DFT results

Formula, Space group, System, Functional, Remark, Result
Ag2MgSnS4, #82, "missing sulfur atom (VS), in the growth that favours it most", r2SCAN with HSE06 band edges, further charges may be stable, charge-state +2 formation energy (E_F at the VB maximum) 0.71 eV; charge-state +1 formation energy (E_F at the VB maximum) 1.13 eV; charge-state 0 formation energy (E_F at the VB maximum) 1.65 eV
ScInCO, #166, -, DFT-PBEsol, -, mean atomic volume 13.7 A^3/atom
Zn on β-Ga2O3(001), -, -, DFT-r2SCAN, -, interfacial energy 1.21 J m-2
Pd5AuSb, #123, -, DFT-r2SCAN, -, mean atoms-in-molecules (AIM) charge on Pd -0.11 e; mean atoms-in-molecules (AIM) charge on Au -0.18 e; mean atoms-in-molecules (AIM) charge on Sb 0.74 e
Rb3NaTh2S6, #12, -, r2SCAN+rVV10, -, "Th rms displacement from equilibrium along a, ⟨u_a²⟩^(1/2), at 298 K 0.087 Å; square root of the b-axis mean-square displacement of Th at 298 K 0.086 Å; rms displacement of Th along c at 298 K 0.094 Å; S rms displacement from equilibrium along a, ⟨u_a²⟩^(1/2), at 298 K 0.109 Å; square root of the b-axis mean-square displacement of S at 298 K 0.109 Å; rms displacement of S along c at 298 K 0.107 Å"
Rb2PdWS4, #70, -, r2SCAN+rVV10, -, hole eff. mass (c direction) 1.5 mₑ; m_h* along a 1.5 mₑ; hole mass along the b-axis 3.6 mₑ
RuBiAsO, #129, -, DFT-r2SCAN, -, orbital-resolved DOS at E_F for Ru 4d (eV⁻¹ per Ru atom) 0.84; orbital-resolved DOS at E_F for Bi 6s (eV⁻¹ per Bi atom) 0.005; orbital-resolved DOS at E_F for Bi 6p (eV⁻¹ per Bi atom) 0.099; orbital-resolved DOS at E_F for As 4s (eV⁻¹ per As atom) 0.021; orbital-resolved DOS at E_F for As 4p (eV⁻¹ per As atom) 0.19; orbital-resolved DOS at E_F for O 2p (eV⁻¹ per O atom) 0.039
YbCu4Ga8, #139, -, DFT-r2SCAN, -, mean atoms-in-molecules (AIM) charge on Yb 1.35 e; mean atoms-in-molecules (AIM) charge on Cu -0.23 e; mean atoms-in-molecules (AIM) charge on Ga -0.05 e
CaIrGa, #74, -, DFT-r2SCAN, -, ω_p 5.04 eV; square root of the mean-square Fermi velocity 6.41 ×10⁵ m/s; ρ·λ 13.4 ×10⁻¹⁶ Ω m²; lowest plasma frequency ω_p 3.70 eV; maximum plasma frequency 5.91 eV; resistivity × MFP along the best axis 10.3 ×10⁻¹⁶ Ω m²
Mg3Cd5Si4, P-43m, -, PET-OMAD-S (machine-learned potential), -, G_Hill 25.77 GPa; aggregate Young's modulus Y (VRH) 67.80 GPa; maximum phonon frequency at Γ (simulation cell) 282.5 cm-1; enthalpy of mixing ΔH_mix from the Fm-3m end members Mg2Si and Cd2Si -24.20 meV atom⁻¹; ν (Hill average) 0.315; v_L (polycrystal) 4.413 km s⁻¹
Y2Zn5In, #63, -, DFT-r2SCAN, -, mean atomic volume 19.5 A^3/atom
ZrS2, #166, -, rVV10, -, minimum optical phonon frequency ω_min at the Γ point (imaginary modes negative) 20.04 cm-1
Y5Zn2Te2, #64, -, r2SCAN+rVV10, -, per-atom electron population of the occupied Te(5p) states 4.5; occupied Te 5p band center relative to the Fermi level -4.28 eV
GaAlB3N5, #160, at 5 GPa, DFT (LDA), -, "computed direct gap E_g,dir 3.446 eV"
Bi6HfO8(PO4)2, #5, "tin on the bismuth site (SnBi), site 4c at 0.01 0 0.35", r2SCAN with HSE06 band edges, -, no. of unpaired electrons for defect charge +1 0.00; no. of unpaired electrons for defect charge 0 1; no. of unpaired electrons for defect charge -1 0.00
NaAgCrCl6, #5, -, r2SCAN+U, -, magnetization M 0.00 μ_B/atom
BaAg6Se4, #139, -, DFT-r2SCAN, -, mean atomic volume 23.3 A^3/atom
Na2YbP2O7, #2, -, DFT-r2SCAN, -, computed energy gap 0.08 eV
CuRuBr6, C2/m, -, DFT-HSE06, -, magnetization M 0.37 μ_B/atom
C6H16I4N2Pb, #14, -, r2SCAN+rVV10, -, electron mass parallel to the b-axis 0.28 mₑ; effective electron mass in the c direction 0.33 mₑ
Na5NbO5, #15, -, DFT-r2SCAN, -, shortest Nb–O distance 1.89 Å; shortest Na–O distance 2.27 Å
cubic vanadium nitride (100) on cubic chromium nitride (100), -, -, r2SCAN+rVV10, -, shortest interatomic distance across the interface 2.07 Å
Na2LuMoO4(PO4), #73, missing sodium atom (VNa), r2SCAN with HSE06 band edges, -, acceptor ionization energy (0/1-) 1.40 eV; (0/1-) CTL below the CBM 4.31 eV
CsGeO6I, #149, -, WC, without LO-TO splitting, highest phonon wavenumber at q = 0 (without LO–TO splitting) 654 cm-1
Ag2AuNpCl8, #2, -, r2SCAN+U, -, energy above the convex hull 44 meV atom⁻¹; density 4.67 g cm⁻³
BaPtCuZn, R3m, -, SevenNet-l3i5 (machine-learned potential), -, bulk modulus K 56 GPa
SrCu6Al6, #71, -, DFT-r2SCAN, -, R(450 nm) 59 %; R(550 nm) 58 %; R(633 nm) 58 %; R(650 nm) 60 %
LaTiNi2Ge2, P-3m1, -, DFT-r2SCAN, -, elastic shear modulus 62.7 GPa; tensile modulus 160 GPa; Poisson coefficient 0.28; density 7.18 g cm⁻³; bulk modulus 119 GPa; elastic anisotropy index Aᵁ 0.55
SrLaZn4, #47, -, DFT-r2SCAN, -, mean atomic volume 24.0 A^3/atom
Nb5W4Al, P4/mmm, -, DFT-r2SCAN, -, free-carrier plasma energy without interband screening 4.48 eV; lowest bare plasma energy over all polarisations 3.11 eV; energy of the lowest-lying plasmon 15.24 eV; plasmonic figure of merit −ε′/ε″ at 633 nm 0.13; solar absorptance α_s (opaque) 36 %; luminous transmittance of a 10 nm thick film 17 %
ScWC, #216, -, DFT-r2SCAN, -, mean atomic volume 14.2 A^3/atom
CrIr2, #62, -, DFT-r2SCAN, -, maximum local spin magnetic moment μ_spin within a sphere 2.07 μ_B; ΔE (lowest non-altermagnetic order minus lowest altermagnetic order) -24 meV per magnetic atom